First-principles data

compound  space group  method  mean Bader charge (C) [e]  mean Bader charge (H) [e]  mean Bader charge (Se) [e]  mean Bader charge (S) [e]
C16H8S4Se4  P-1, No. 2  r2SCAN+rVV10  -0.22  0.09  0.39  0.30